First-principles data

Compound  Symmetry  Case  Theory  Result
Ga2Al2AsSb3  P3m1  +2% biaxial strain in the (11-20) plane, other dimensions held  r2SCAN  N(E) within ~0.2 eV of E_F 0.025 states/eV per atom; ΔE vs. the undeformed cell 9.364 meV per atom; average in-plane normal stress (+ tensile, − compressive) 2.593 GPa
CoSi  Pnma, #62  -  optB88-vdW  N(E) within ~0.2 eV of E_F 0.631 states/eV per atom